{"compound": "Ba4SrTe5", "space_group": "R-3m", "method": "SevenNet-0 (machine-learned potential)", "cell volume V (hexagonal axes) [Å³]": 1281, "number of formula units Z": 3}
{"compound": "Cd2Hg2Cl3I5", "space_group": "Pmm2", "method": "PET-OMAD-S+D3(BJ) (machine-learned potential)", "remark": "doubtful: it relaxed to a cell whose proportions differ from the given one's by over 8%", "unit cell volume [Å³]": 385.2, "number of atoms in the cell": 12}
{"compound": "tantalum metal (Ta)", "space_group": "Fd-3m", "method": "PBEsol", "conventional cell volume (24 atoms) [Å³]": 437.1}
{"compound": "zinc-blende ZnS", "space_group": "F-43m", "method": "Stillinger-Weber (force field)", "unit cell volume (Z = 4) [Å³]": 158.0, "volume per atom [Å³]": 19.75}
{"compound": "Li5AlS4", "space_group": "Pnma", "method": "r2SCAN", "unit-cell volume [Å³]": 711.6, "number of atoms in the cell": 40, "volume per atom [Å³]": 17.79}
{"compound": "Na2AlH5", "space_group": "P4/mmm", "method": "r2SCANh", "volume of the conventional unit cell [Å³]": 95.38, "number of atoms in the cell": 8}
{"compound": "WTe2", "space_group": "Pmn21", "method": "rev-vdW-DF2", "volume of the unit cell (12 atoms) [Å³]": 312.5, "volume per atom [Å³]": 26.04}
{"compound": "Heusler TiRu2Ga", "space_group": "Fm-3m", "method": "TM", "unit cell volume (Z = 4) [Å³]": 222.0, "volume per atom [Å³]": 13.88}
{"compound": "In3AlN3Sb", "space_group": "P3m1", "method": "HSE06", "unit cell volume [Å³]": 145.0, "number of atoms in the cell": 8}
{"compound": "thorium monoselenide (ThSe)", "space_group": "I41md", "method": "r2SCAN+rVV10", "unit-cell volume [Å³]": 216.3, "number of formula units Z": 4}
{"compound": "Ca2ZrSe4", "space_group": "Pbam", "method": "r2SCAN+rVV10", "cell volume (Z = 2) [Å³]": 359.8, "volume per atom [Å³]": 25.70}
{"compound": "σ-nickel diphosphate", "space_group": "P21/c", "method": "r2SCAN+U", "cell volume V (22 atoms) [Å³]": 228.8, "volume per atom [Å³]": 10.40}
{"compound": "TiTaCu2", "space_group": "Fm-3m", "method": "MACE-MPA-0 (machine-learned potential)", "unit cell volume (Z = 4) [Å³]": 233.6}
{"compound": "Pt3Zn3GaSn", "space_group": "Amm2", "method": "PET-OMAD-S (machine-learned potential)", "cell volume V [Å³]": 245.4, "number of formula units Z": 2}
{"compound": "Mn2(CO3)F2", "space_group": "C2", "method": "r2SCAN", "unit cell volume [Å³]": 213.3, "number of formula units Z": 2}
{"compound": "Sc6Co5Pd", "space_group": "Cmmm", "method": "r2SCAN", "unit-cell volume [Å³]": 383.5, "number of formula units Z": 2, "volume per atom [Å³]": 15.98}